## hexagonal Co2Cu3Zr3 (P-62m, hexagonal)
EAM (force field) results
remark: doubtful: it relaxed to a cell whose proportions differ from the given one's by over 8%
unit cell volume: 122.0 Å³
number of atoms in the cell: 8
volume per atom: 15.25 Å³

## Hf3NiC (Cmcm)
r2SCAN results
unit cell volume: 320.4 Å³
number of atoms in the cell: 20
volume per atom: 16.02 Å³

## cubic Cu3Si (Pm-3m, cubic)
r²SCAN+rVV10 results
unit cell volume (4 atoms): 46.05 Å³

## tetragonal Fe9Ge2Zn (P4/mmm, tetragonal)
r2SCAN results
unit cell volume (Z = 1): 144.7 Å³
volume per atom: 12.06 Å³